First-principles data

Within r²SCAN, tetragonal titanium molybdenum germanide (Ti₂MoGe₂) (space group P4/mbm, #127) is found to have a Δω = ω(compressed) − ω0 of the highest Raman-active mode at 1% linear compression of 19.0 cm-1.